First-principles data

At the DFT-r2SCAN level, monoclinic Hg2Ca3P4 (space group C2/m, no. 12) shows a unit cell volume (18 atoms) of 400.2 Å³ and a volume per atom of 22.24 Å³.
According to DFT-r2SCAN, monoclinic MoTl2O6 (space group P2/c, no. 13) has a volume of the unit cell of 480.2 Å³, a number of atoms in the cell of 36 and a volume per atom of 13.34 Å³.
At the DFT-PBEsol level, monoclinic Nb2TaHfO8 (space group C2/m, no. 12) shows a conventional cell volume (Z = 2) of 285.4 Å³ and a volume per atom of 11.89 Å³.
According to DFT-PBEsol, orthorhombic InAg7 (space group Pmmm, no. 47) has a unit-cell volume (8 atoms) of 138.1 Å³ and a volume per atom of 17.26 Å³.